Simulation summary

r2SCAN+D3 gives Sc$_5$Ga$_3$ [P6$_3$/mcm, no. 193] a magnetic moment per formula unit of 0.00 μB.